compound & symmetry & system & theory & remark & result \\
\hline
amorphous Ge–Se (45 at.% Ge and 55 at.% Se) & - & - & r²SCAN+rVV10 & a learned potential made the glass & average Z*(Ge) 2.22 e; average Z*(Se) -1.81 e \\
monoclinic Ga$_{2}$O$_{3}$ & - & nearest-neighbor F$_\text{O}$–F$_\text{O}$ pair & DFT-r2SCAN & at or just beyond a band edge in HSE06 & charge-state transition level (+2/0) referenced to the VBM 3.36 eV \\
BaSc$_{4}$Zn$_{5}$ & P4/mmm & - & DFT-r2SCAN & - & spectral width of the hyperbolic regime 0.00 eV; average interband dielectric loss factor ε″ over the 800–2500 nm band 22 \\
CsRb2PaO4 & C2/m & - & DFT-r2SCAN & - & E above hull 3 meV per atom; atomization energy per atom 5.09 eV per atom; crystal density 5.85 g cm⁻³; spin-orbit-corrected formation energy per atom -2.608 eV per atom \\